First-principles data

Task: estimate the r2SCAN+rVV10 result for the (0001) face of phosphorus (P3̄m1) (terminated by P over P, from the bulk band edges).
Answer: surface ionization potential (IP) 5.07 eV

Task: estimate the r2SCAN+U result for CaAg₂PuCl₈ (P2/m).
Answer: mean atoms-in-molecules (AIM) basin volume for Ag 19.7 Å³, mean atoms-in-molecules (AIM) basin volume for Ca 13.4 Å³, mean atoms-in-molecules (AIM) basin volume for Pu 18.5 Å³ and mean atoms-in-molecules (AIM) basin volume for Cl 31.6 Å³